DFT results

formula  symmetry  system  method  result  experiment
YOs₄B₄  #137  without spin polarization  DFT (PBE)  ρ 13.73 g/cm3; cohesive energy per atom 7.26 eV atom⁻¹; DOS at the Fermi level 0.46 per eV per atom  -
tin(II) sulfide  #1  -  r2SCAN meta-GGA  ρ 4.73 g/cm3; cohesive energy per atom 3.59 eV atom⁻¹  SnS (Pnma): cohesive energy 682 kJ/mol, or 3.53 eV per atom (heats of formation); SnS (orthorhombic, Pnma): density 5.22 g/cm³ (298 K)
BaIn₂Te₄  #66  -  r²SCAN+rVV10  ρ 5.51 g/cm3; formation energy with respect to competing phases -57 meV atom⁻¹; cohesive energy per atom 3.46 eV atom⁻¹  -
InHSe₂  #36  -  vdW-DF-cx  ρ 5.03 g/cm3; formation energy with respect to competing phases 24 meV atom⁻¹  -
Pd₂Cu₃Cd₄In  #123  -  r2SCAN meta-GGA  ρ 9.86 g/cm3; cohesive energy per atom 2.83 eV atom⁻¹; DOS at the Fermi level 0.311 per eV per atom  -
Ac₂Al₂I  #164  -  r²SCAN+rVV10  ρ 5.97 g/cm3; cohesive energy per atom 4.09 eV atom⁻¹  -
GaBrCl  #12  -  r²SCAN+D4  ρ 3.46 g/cm3  -
YNi₃B  #221  -  r2SCAN meta-GGA  ρ 7.20 g/cm3; formation energy with respect to competing phases 129 meV atom⁻¹; cohesive energy per atom 5.21 eV atom⁻¹; DOS at the Fermi level 0.77 per eV per atom  -
VMo₂C₂  #63  -  r2SCAN meta-GGA  ρ 8.22 g/cm3; cohesive energy per atom 6.46 eV atom⁻¹; DOS at the Fermi level 0.51 per eV per atom  -
rhodium dihydride  #225  -  DFT (PBEsol)  ρ 8.73 g/cm3; DOS at the Fermi level 0.26 per eV per atom  -
BaLaMoO4  I4mm  -  r2SCAN meta-GGA  ρ 6.81 g/cm3; formation energy with respect to competing phases 125 meV atom⁻¹; cohesive energy per atom 6.09 eV atom⁻¹  -
CrVO4-type indium(III) phosphate  -  -  r²SCAN+rVV10  ρ 4.85 g/cm3; cohesive energy per atom 5.23 eV atom⁻¹  density 4.9 g/cm³